Calculated properties

r2SCAN meta-GGA predicts that AgNa5Ge2S7 [C2/c, no. 15] has an effective mass of holes in the [101] direction of 1.7 m_e, a hole effective mass along the b axis of 5.5 m_e and a mh at 23° to [100] of 9.3 m_e.

r2SCAN meta-GGA predicts that the magnesium zinc palladium oxide MgZnPdO4 [Imma, no. 74] (evaluated at temperature T = 300 K) has a frequency ω at which the normalized cumulative κL of 100 nm grains reaches 50% of 100 cm-1 and a frequency ω at which the normalized cumulative κL of 100 nm grains reaches 90% of 281 cm-1.

r2SCAN meta-GGA predicts that the erbium cobalt carbide ErCoC2 [Amm2, no. 38] (remark: without LO-TO splitting) has an ω_max(Γ) of 1330 cm-1.

r2SCAN meta-GGA predicts that a (100) slab of Cd2BeSeTe2 [I-4m2, no. 119] (d_slab = 10.6 Å) has a conduction band minimum below the vacuum level of 3.66 eV.

r2SCAN meta-GGA predicts that Sc4CBiSb [Cmcm, no. 63] (remark: metallic, and in good metals electrons carry most of the heat) has a bulk/shear modulus ratio of 1.78, a compressional wave velocity of 4.87 km s⁻¹, a transverse sound velocity of 2.76 km s⁻¹, an average speed of sound of 3.07 km s⁻¹, a θ_Debye of 329 K and a κph,min of 0.75 W/(m K).

r2SCAN meta-GGA gives intermetallic BaMg2In2 [P4/mmm, no. 123] a real part of the dielectric function at 633 nm of -12 and an ε″(633 nm) of 14.

DFT (PBEsol) gives intermetallic TiTa2Mo [P42/mmc, no. 131] an E_form of -0.05 eV atom⁻¹.

r2SCAN+U predicts that a (100) slab of titanium oxide Ti3O5 [P2/c, no. 13] (terminated by half a layer of O, with O and Ti beneath) has a mean surface excess energy per unit area of 1.17 J m⁻², an occupied surface-state energy referenced to the valence band top of 0.16 eV and an average of the principal surface stresses (mean of both faces, tension positive) of -1.0 N/m.

r2SCAN meta-GGA gives intermetallic Zr2Ru3In [P4/mmm, no. 123] a g(EF) of 0.39 per eV per atom.

HISS predicts that Mo2SSe3 [Pmm2] has a computed min. direct gap of 1.361 eV.

r2SCAN+rVV10 predicts that the potassium copper zinc arsenide KCuZnAs [R3m, no. 160] has a K0 of 38 GPa.

r2SCAN+U gives the thallium plutonium iodide TlPu2I6 [P-31m, no. 162] a Pu–I nearest-neighbor distance of 3.18 Å and a Tl–I nearest-neighbor distance of 3.52 Å.